| formula | symmetry | system | functional | result | observed |
|---|---|---|---|---|---|
| TlCu3S2 | P21/c, No. 14 | - | HSE | computed band gap 1.19 eV | - |
| GeS | P4/nmm, No. 129 | valence-band holes | HSE06 + spin-orbit coupling | Seebeck coefficient at 900 K (doping 1e+18 per cm³) 620 μV/K; Seebeck coefficient at 900 K (doping 1e+19 per cm³) 433 μV/K; Seebeck coefficient at 900 K (doping 1e+20 per cm³) 252 μV/K; Seebeck coefficient at 900 K (doping 1e+21 per cm³) 113 μV/K | - |
| ZrSiPo | P4/nmm | - | HSE | density 7.43 g/cm³; energy above competing phases 0 meV/atom | - |
| KCuCm2Se4 | Cmcm, No. 63 | - | r²SCAN+rVV10 | energy above hull 0.0 meV/atom; cohesive energy 4.69 eV/atom; density 7.21 g/cm³; net moment 0.00 μB per formula unit; formation energy with spin-orbit coupling -1.654 eV/atom | - |
| Ca2MnPt2 | Immm, No. 71 | - | PBEsol+DMFT at 600 K with a fixed double counting, paramagnetic | paramagnet's gap by DMFT 0.0 eV; largest instantaneous local moment along one axis by DMFT 3.95 μB; paramagnet's largest lasting local moment along one axis by DMFT 3.86 μB | - |
| CuInS2 (110) surface | Pnma, No. 62 | d_slab = 9.2 Å | GGA-PBEsol | surface electron affinity 4.84 eV | CuInS2 (chalcopyrite, I-42d): surface electron affinity = 4.04 eV |
| C19H17NO2 | P-1, No. 2 | - | r²SCAN+rVV10 shifted to the HSE06 gap | onset of direct absorption at 1 per μm 4.65 eV; computed onset above band gap 0.04 eV; onset of direct absorption at 10 per μm 5.63 eV; direct absorption at 589 nm 0.00 per μm; efficiency of an ideal solar cell 0.5 μm thick by direct absorption 0.0 % | - |
| FePtCu | Imm2, No. 44 | - | r²SCAN | magnetic moment 1.18 μB/atom | - |